DFT results

Q: What does r2SCAN give for cubic SrRuO3 (Pm-3m)?
A: The unit cell volume is 61.13 Å³ and the number of formula units Z is 1.

Q: What does r2SCAN give for Ta₃Nb₄Co₆ (R3̄m)?
A: The unit cell volume (hexagonal axes, 39 atoms) is 558.5 Å³.

Task: estimate the PBEsol result for BaLuLiTe₃ (P2₁/m).
Answer: unit cell volume 380.5 Å³ and number of atoms in the cell 12

Q: What does PBEsol give for WAlO₄ (Pmmm)?
A: The unit cell volume (Z = 2) is 122.8 Å³.